- Mg2C3 in Pnnm, C 1s core level: HSE06 binding energy relative to the valence band maximum 282.38 eV
- Ag6SiO4(SO4) in I4_1/amd, #141, Si 2p XPS peak, reference: silicon, in space group 227: r²SCAN binding energy relative to the valence band maximum 100.12 eV, core-level shift (CLS) 1.33 eV, initial-state core-level shift 0.04 eV, screening correction to the initial-state core-level shift 1.29 eV
- MgScGaS4 in Pnma, #62, Mg 2p3/2 XPS peak: HSE06 binding energy relative to the valence band maximum 49.10 eV
- M-Nb2O5, O 1s XPS peak, reference: IrO2, in space group 136: r²SCAN binding energy relative to the valence band maximum 528.30 eV, core-level shift (CLS) -1.70 eV, initial-state core-level shift -2.94 eV, screening correction to the initial-state core-level shift 1.23 eV
- SeS2 in P1, #1, S 2p XPS peak, reference: 2H-TaS2, in space group 194: r²SCAN binding energy relative to the valence band maximum 162.50 eV, core-level shift (CLS) 1.69 eV, initial-state core-level shift 1.03 eV, screening correction to the initial-state core-level shift 0.66 eV
- delafossite CuInO2 in R-3m, In 3d core level, reference: indium, in space group 139: r²SCAN binding energy relative to the valence band maximum 444.20 eV, core-level shift (CLS) 0.30 eV, initial-state core-level shift -1.25 eV, screening correction to the initial-state core-level shift 1.55 eV
- InAl3As4 in P-43m, #215, As 3d XPS peak, reference: arsenic, in space group 166: r²SCAN binding energy relative to the valence band maximum 39.93 eV, core-level shift (CLS) -1.77 eV, initial-state core-level shift -2.23 eV, screening correction to the initial-state core-level shift 0.46 eV
- wolframite-type ScTaO4 in P2/c, O 1s core level: HSE06 binding energy relative to the valence band maximum 526.32 eV
- Ga2TeS4 in I4/m, S 2p3/2 core level: HSE06 binding energy relative to the valence band maximum 160.68 eV
- ZrVO4 in P2/c, #13, O 1s XPS peak: HSE06 binding energy relative to the valence band maximum 527.48 eV
- alpha-Al2O3, O 1s XPS peak, reference: IrO2, in space group 136: r²SCAN binding energy relative to the valence band maximum 528.72 eV, core-level shift (CLS) -1.28 eV, initial-state core-level shift -4.09 eV, screening correction to the initial-state core-level shift 2.80 eV
- Rb2ZrF6 in P-3m1, #164, Zr 3d5/2 XPS peak: HSE06 binding energy relative to the valence band maximum 177.37 eV
- rhombohedral BiFeO3, O 1s XPS peak: HSE06 binding energy relative to the valence band maximum 526.68 eV
- Ag3TaS4 in P-43m, Ag 3d5/2 core level: HSE06 binding energy relative to the valence band maximum 365.50 eV
- Sc2Se3 in Fddd, #70, Sc 2p XPS peak, reference: scandium, in space group 194: r²SCAN binding energy relative to the valence band maximum 399.69 eV, core-level shift (CLS) 1.39 eV, initial-state core-level shift 0.33 eV, screening correction to the initial-state core-level shift 1.06 eV
- CaO2 in I4/mmm, #139, O 1s XPS peak: HSE06 binding energy relative to the valence band maximum 529.21 eV
- La2ZnO4 in C2/m, #12, O 1s XPS peak, reference: IrO2, in space group 136: r²SCAN binding energy relative to the valence band maximum 527.63 eV, core-level shift (CLS) -2.37 eV, initial-state core-level shift -3.72 eV, screening correction to the initial-state core-level shift 1.35 eV
- Ge4Te3Se in R3m, Ge 3d core level, reference: germanium, in space group 227: r²SCAN binding energy relative to the valence band maximum 29.85 eV, core-level shift (CLS) 0.49 eV, initial-state core-level shift 0.53 eV, screening correction to the initial-state core-level shift -0.05 eV
- Zn4TeSe3 in P-43m, Zn 2p core level, reference: zinc, in space group 194: r²SCAN binding energy relative to the valence band maximum 1021.37 eV, core-level shift (CLS) -0.43 eV, initial-state core-level shift -1.47 eV, screening correction to the initial-state core-level shift 1.04 eV
- Bi3CuO6 in P2/m, #10, Bi 4f XPS peak, reference: bismuth, in space group 166: r²SCAN binding energy relative to the valence band maximum 157.22 eV, core-level shift (CLS) 0.22 eV, initial-state core-level shift -0.79 eV, screening correction to the initial-state core-level shift 1.01 eV
- AgCdInS3 in Cm, #8, Cd 3d5/2 XPS peak: HSE06 binding energy relative to the valence band maximum 402.09 eV
- LaTa7O19 in P-6c2, O 1s core level: HSE06 binding energy relative to the valence band maximum 526.54 eV
- AlVO4 in P-1, #2, V 2p3/2 XPS peak: HSE06 binding energy relative to the valence band maximum 514.36 eV
- Mg2VO3 in P-3m1, #164, O 1s XPS peak: HSE06 binding energy relative to the valence band maximum 530.00 eV